Calculated properties

gold oxide AuO (I4_1/a, tetragonal) | r2SCAN meta-GGA | unit cell volume (32 atoms): 457.0 Å³